Q: What does HSE06 + spin-orbit coupling give for BaBiSe2F in P4/nmm?
A: The 300 K conductivity-to-relaxation-time ratio (undoped) is 0.00031 ×10¹⁸ per Ω m s, the 600 K conductivity-to-relaxation-time ratio (undoped) is 0.11 ×10¹⁸ per Ω m s and the 900 K conductivity-to-relaxation-time ratio (undoped) is 0.96 ×10¹⁸ per Ω m s.

Q: What does DFT-r2SCAN give for rhombohedral Mo₃Se₃Br in R3̄, No. 148?
A: The modulus of rigidity is 21 GPa and the Young's modulus is 53 GPa.

Q: What does DFT-HSE06 give for trigonal Ba₂CaTe₃ in P3̄m1, No. 164?
A: The calculated minimum vertical band gap is 2.881 eV and the hole effective mass m_h* harmonically averaged over directions is 0.405 m_0.

Q: What does DFT-r2SCAN give for tetragonal TiNbCu in P4/nmm, No. 129?
A: The D(E_F) is 0.88 per eV per atom.

Task: estimate the DFT-r2SCAN result for triclinic Ta₂Nb₂AsP₇ in P1, No. 1.
Answer: formation energy per atom -0.7 eV/atom

Task: estimate the DFT-r2SCAN result for RbSeO2Cl in P21/m.
Answer: Rb 4p PDOS per atom integrated over occupied states 6.0, DOS-weighted average of E − E_VBM over occupied Rb 4p states -8.67 eV, Se 4p PDOS per atom integrated over occupied states 2.3, DOS-weighted average of E − E_VBM over occupied Se 4p states -4.56 eV, Cl 3p PDOS per atom integrated over occupied states 5.5 and DOS-weighted average of E − E_VBM over occupied Cl 3p states -1.63 eV

Q: What does r2SCAN + spin-orbit coupling give for monoclinic V₆RuRh₅ in P2/m, No. 10?
A: The MAE/V is 0.15 MJ/m³ and the magnetocrystalline anisotropy energy is 0.037 meV per magnetic atom.

Q: What does r2SCAN+U give for triclinic CaVF₆ in P1̄, No. 2?
A: The atomic volume is 15 Å³ per atom.

Task: estimate the DFT-r2SCAN result for monoclinic Ca₉(O₂)(OH)₁₆ in C2/m, No. 12.
Answer: atomic volume 11 Å³ per atom

Q: What does r2SCAN+rVV10 shifted to the HSE06 gap give for monoclinic YBiS₃ in P2₁/m, No. 11?
A: The calculated E_onset − E_g is 0.57 eV, the direct-transition absorption onset at α = 10 × 10⁴ cm⁻¹ is 3.38 eV, the α_dir(589 nm) is 0.00 per μm and the theoretical maximum power conversion efficiency of a 0.5 μm thick solar cell from direct absorption is 7.0 %.

Task: estimate the DFT-r2SCAN result for monoclinic Na₂PaMoO₆ in C2/m, No. 12.
Answer: distance to the convex hull 116 meV per atom, atomization energy per atom 5.79 eV/atom, crystallographic density D_x 5.96 g/cm^3 and E_form (SOC) -2.685 eV/atom

Q: What does r2SCAN+rVV10 give for monoclinic Y₄GeSb₂As in P2/m, No. 10?
A: The resistivity × MFP, worst axis is 32.4 ×10⁻¹⁶ Ω m².

Q: What does r2SCAN+rVV10 give for orthorhombic Cu₂Mo(NH₃)₄(CN)₈ in Fdd2, No. 43?
A: The average QTAIM atomic volume of Cu is 10.9 Å³, the average QTAIM atomic volume of Mo is 10.5 Å³, the average QTAIM atomic volume of C is 10.0 Å³, the average QTAIM atomic volume of N is 18.8 Å³ and the average QTAIM atomic volume of H is 4.0 Å³.

Q: What does DFT-r2SCAN give for orthorhombic BaIn₄Se₇ in Pmn2₁, No. 31?
A: The crystallographic density D_x is 5.13 g/cm^3, the decomposition energy (negative if stable) is 35 meV per atom and the atomization energy per atom is 3.44 eV/atom.

Q: What does DFT-HSE06 give for rhombohedral Ni₅V(PO₄)₆ in R3, No. 146?
A: The calculated lowest direct bandgap is 0.85 eV.

Q: What does DFT-r2SCAN give for hexagonal Mg₃RhIr₂Sn₃ in P6̄2m, No. 189?
A: The ε_1 at 633 nm is -2.8 and the imaginary part of the dielectric function at 633 nm is 13.